DFT results

1. LuPaO<sub>4</sub> (space group P4/mmm): DFT-r2SCAN convex hull distance ΔE<sub>hull</sub> 0.0 meV atom⁻¹, atomization energy per atom 7.66 eV atom⁻¹, crystal density 10.38 g cm⁻³, formation energy per atom including spin-orbit coupling -3.991 eV atom⁻¹
2. Fr<sub>3</sub>CsPt<sub>2</sub>H<sub>4</sub> (space group Amm2), (100) plane strained biaxially by +3%: DFT-HSE06 lowest zone-center optical phonon frequency (negative if imaginary) 12.44 cm⁻¹